Formula  Space group  Functional  Remark  Total magnetic moment per formula unit [μB]
VScO3  P6_3/mmc  r²SCAN+rVV10  another spin order may be lower  2.0
Li2VF6  P4_2/mnm  r²SCAN+U  the magnetic order is undecided  1.00
MnFeCo3Ni3  P4mm  DFT (PBEsol)  another spin order may be lower  10.42
Ru2FeAl  Fm-3m  PBEsol+SOC  not the ground state  3.00
RuCo2Ag  P3m1  MS2  another spin order may be lower  3.18
LiBaMgInSe4  I-4  r2SCAN meta-GGA  -  0.00
YTa2B2C  I4/mmm  r2SCAN meta-GGA  -  0.00
PbLa2SeS3  Pnma  DFT (PBEsol)  -  0.00
Hf2ZrCrN4  Pmm2  r2SCAN meta-GGA  another spin order may be lower  2.93
SrOsCdH6  F-43m  r2SCAN meta-GGA  -  0.00
InWO4  Cmmm  r²SCAN+U  the magnetic order is undecided  1.00
LiPd  P-6m2  r2SCAN meta-GGA  -  0.00
NbVO4  Cmcm  r²SCAN-L  another spin order may be lower  2.00
rock-salt YSe  Fm-3m  r2SCAN meta-GGA  -  0.00
AlAsSe3  Cmc2_1  rev-vdW-DF2  -  0.00
MgZr2Tl  Fm-3m  r2SCAN meta-GGA  -  0.00